Computed values

DFT-r2SCAN gives LiCaVO4 (Cmcm) (at 300 K) a lattice heat conductivity of 5.4 W/(m·K), a lattice thermal conductivity κ_pure of isotopically pure material of 5.4 W/(m·K), a lattice thermal conductivity κL for 100 nm grains of 4.2 W/(m·K), a phonon thermal diffusivity Dph of 2.2 mm²/s, a heat capacity at constant volume (Cv) of 2.43 MJ/(m³ K) and a heat-capacity-weighted anharmonic linewidth (% of frequency) of 3.8. DFT-r2SCAN predicts that BiPtSbO6 (P-31c) (at 300 K) has a lattice thermal conductivity along the a axis of 8.8 W/(m·K), a LTC along the b-axis of 8.8 W/(m·K) and a κL along c of 6.2 W/(m·K). DFT-r2SCAN predicts that TlCoPaS3 (#63) (at 300 K) (remark: metallic, and in good metals electrons carry most of the heat; the lattice part leaves out scattering by electrons, so may be too high) has a lattice heat conductivity of 0.88 W/(m·K), a lattice thermal conductivity κ_pure of isotopically pure material of 0.90 W/(m·K), a lattice thermal conductivity κL for 100 nm grains of 0.80 W/(m·K), a phonon thermal diffusivity Dph of 0.54 mm²/s, a heat capacity at constant volume (Cv) of 1.65 MJ/(m³ K) and a heat-capacity-weighted anharmonic linewidth (% of frequency) of 5.2. DFT-r2SCAN predicts that Cu2MgSiSe2S2 (#42) (at 300 K) has a lattice thermal conductivity along the a axis of 6.0 W/(m·K), a LTC along the b-axis of 5.8 W/(m·K) and a κL along c of 4.8 W/(m·K). DFT-r2SCAN gives AgPdRhO4 (Imma) (at 600 K) a lattice thermal conductivity along the a axis of 3.6 W/(m·K), a LTC along the b-axis of 3.1 W/(m·K) and a κL along c of 3.4 W/(m·K). DFT-r2SCAN gives Y3O3S (#148) (at 300 K) a lattice heat conductivity of 12 W/(m·K), a lattice thermal conductivity κ_pure of isotopically pure material of 12 W/(m·K), a lattice thermal conductivity κL for 100 nm grains of 6.8 W/(m·K), a phonon thermal diffusivity Dph of 6.0 mm²/s, a heat capacity at constant volume (Cv) of 2.01 MJ/(m³ K) and a heat-capacity-weighted anharmonic linewidth (% of frequency) of 1.2. r2SCAN+U gives Ba2CrTaO6 (Fm-3m) (at 600 K) a lattice heat conductivity of 5.3 W/(m·K), a lattice thermal conductivity κ_pure of isotopically pure material of 5.3 W/(m·K), a lattice thermal conductivity κL for 100 nm grains of 3.9 W/(m·K), a phonon thermal diffusivity Dph of 1.8 mm²/s, a heat capacity at constant volume (Cv) of 2.97 MJ/(m³ K) and a heat-capacity-weighted anharmonic linewidth (% of frequency) of 2.7. DFT-r2SCAN predicts that CaSn2O5 (#2) (at 600 K) has a lattice thermal conductivity along the a axis of 2.3 W/(m·K), a LTC along the b-axis of 1.9 W/(m·K) and a κL along c of 1.8 W/(m·K). DFT-r2SCAN predicts that α-trisodium phosphate (#114) (at 300 K) has a lattice thermal conductivity along the a axis of 1.0 W/(m·K), a LTC along the b-axis of 1.0 W/(m·K) and a κL along c of 1.0 W/(m·K). r2SCAN+rVV10 predicts that GeSiSe3 (#12) (at 300 K) has a lattice thermal conductivity along the a axis of 3.4 W/(m·K), a LTC along the b-axis of 10 W/(m·K) and a κL along c of 0.78 W/(m·K). DFT-r2SCAN predicts that Ca2Mn2O2SeS (#8) (at 300 K) has a lattice heat conductivity of 3.9 W/(m·K), a lattice thermal conductivity κ_pure of isotopically pure material of 3.9 W/(m·K), a lattice thermal conductivity κL for 100 nm grains of 2.6 W/(m·K), a phonon thermal diffusivity Dph of 2.0 mm²/s, a heat capacity at constant volume (Cv) of 1.94 MJ/(m³ K) and a heat-capacity-weighted anharmonic linewidth (% of frequency) of 1.8. r2SCAN+rVV10 predicts that CdZnSn2As4 (I-4) (at 600 K) has a lattice heat conductivity of 4.5 W/(m·K), a lattice thermal conductivity κ_pure of isotopically pure material of 4.5 W/(m·K), a lattice thermal conductivity κL for 100 nm grains of 2.3 W/(m·K), a phonon thermal diffusivity Dph of 2.9 mm²/s, a heat capacity at constant volume (Cv) of 1.55 MJ/(m³ K) and a heat-capacity-weighted anharmonic linewidth (% of frequency) of 3.0. DFT-r2SCAN predicts that ErVO4 (I41/amd) (at 300 K) has a lattice thermal conductivity along the a axis of 7.2 W/(m·K), a LTC along the b-axis of 7.2 W/(m·K) and a κL along c of 8.9 W/(m·K). r2SCAN+U predicts that CsCrV2O7 (#13) (at 600 K) has a lattice thermal conductivity along the a axis of 0.89 W/(m·K), a LTC along the b-axis of 2.3 W/(m·K) and a κL along c of 3.0 W/(m·K). r2SCAN+rVV10 predicts that tolbachite (copper(II) chloride) (#12) (at 300 K) has a lattice heat conductivity of 5.2 W/(m·K), a lattice thermal conductivity κ_pure of isotopically pure material of 5.2 W/(m·K), a lattice thermal conductivity κL for 100 nm grains of 3.8 W/(m·K), a phonon thermal diffusivity Dph of 2.8 mm²/s, a heat capacity at constant volume (Cv) of 1.82 MJ/(m³ K) and a heat-capacity-weighted anharmonic linewidth (% of frequency) of 4.2. Measurements on it find a thermal conductivity of 5.4 W/(m K) (monoclinic, polycrystal, 298 K). DFT-r2SCAN gives double perovskite LiPr2OsO6 (at 300 K) a lattice heat conductivity of 3.7 W/(m·K), a lattice thermal conductivity κ_pure of isotopically pure material of 3.7 W/(m·K), a lattice thermal conductivity κL for 100 nm grains of 2.6 W/(m·K), a phonon thermal diffusivity Dph of 1.4 mm²/s, a heat capacity at constant volume (Cv) of 2.67 MJ/(m³ K) and a heat-capacity-weighted anharmonic linewidth (% of frequency) of 3.2. r2SCAN+U predicts that YMnTeO6 (#15) (at 600 K) has a lattice heat conductivity of 4.1 W/(m·K), a lattice thermal conductivity κ_pure of isotopically pure material of 4.1 W/(m·K), a lattice thermal conductivity κL for 100 nm grains of 3.3 W/(m·K), a phonon thermal diffusivity Dph of 1.3 mm²/s, a heat capacity at constant volume (Cv) of 3.06 MJ/(m³ K) and a heat-capacity-weighted anharmonic linewidth (% of frequency) of 3.0. DFT-r2SCAN gives scheelite-type barium molybdate (#88) (at 600 K) a lattice thermal conductivity along the a axis of 1.5 W/(m·K), a LTC along the b-axis of 1.5 W/(m·K) and a κL along c of 1.3 W/(m·K). DFT-r2SCAN predicts that Sr4Ta2O9 (#165) (at 300 K) has a lattice thermal conductivity along the a axis of 1.7 W/(m·K), a LTC along the b-axis of 1.7 W/(m·K) and a κL along c of 2.1 W/(m·K). DFT-r2SCAN gives beta-Ta (P42/mnm) (at 600 K) (remark: metallic, and in good metals electrons carry most of the heat; by r2SCAN, their part is 3.7 W/(m K) at 300 K; the lattice part leaves out scattering by electrons, so may be too high) a lattice heat conductivity of 4.2 W/(m·K), a lattice thermal conductivity κ_pure of isotopically pure material of 4.2 W/(m·K), a lattice thermal conductivity κL for 100 nm grains of 3.2 W/(m·K), a phonon thermal diffusivity Dph of 1.9 mm²/s, a heat capacity at constant volume (Cv) of 2.23 MJ/(m³ K) and a heat-capacity-weighted anharmonic linewidth (% of frequency) of 0.82. DFT-r2SCAN gives M-terbium tantalate (at 600 K) a lattice heat conductivity of 3.0 W/(m·K), a lattice thermal conductivity κ_pure of isotopically pure material of 3.0 W/(m·K), a lattice thermal conductivity κL for 100 nm grains of 2.6 W/(m·K), a phonon thermal diffusivity Dph of 0.99 mm²/s, a heat capacity at constant volume (Cv) of 3.09 MJ/(m³ K) and a heat-capacity-weighted anharmonic linewidth (% of frequency) of 4.8. r2SCAN+rVV10 gives Zn2SnTe4 (P-42m) (at 300 K) a lattice heat conductivity of 4.8 W/(m·K), a lattice thermal conductivity κ_pure of isotopically pure material of 5.0 W/(m·K), a lattice thermal conductivity κL for 100 nm grains of 2.8 W/(m·K), a phonon thermal diffusivity Dph of 3.8 mm²/s, a heat capacity at constant volume (Cv) of 1.28 MJ/(m³ K) and a heat-capacity-weighted anharmonic linewidth (% of frequency) of 1.0. DFT-r2SCAN predicts that GaRhF6 (#148) (at 600 K) has a lattice heat conductivity of 7.9 W/(m·K), a lattice thermal conductivity κ_pure of isotopically pure material of 7.9 W/(m·K), a lattice thermal conductivity κL for 100 nm grains of 6.2 W/(m·K), a phonon thermal diffusivity Dph of 2.4 mm²/s, a heat capacity at constant volume (Cv) of 3.36 MJ/(m³ K) and a heat-capacity-weighted anharmonic linewidth (% of frequency) of 4.0.